r²SCAN predicts that NaTaF6 (Fm-3m) has an average high-frequency dielectric constant of 1.802, a mean long-wavelength refractive index of 1.342 and an optical birefringence (extraordinary minus ordinary) of 0.000. r²SCAN predicts that the 121Sb Mössbauer spectrum of AgSbTeO6 (P-31c) has a Sb isomer shift relative to InSb of 7.57 mm/s, a Mössbauer quadrupole coupling of antimony of -2.67 mm/s, an electric field gradient (EFG) Vzz at antimony nuclei of 6.10 ×10²¹ V/m² and a η of the EFG at Sb of 0.00.